Computed values

ZnAs₂ in #98
functional: r2SCAN
conventional cell volume (12 atoms): 257.5 Å³
volume per atom: 21.46 Å³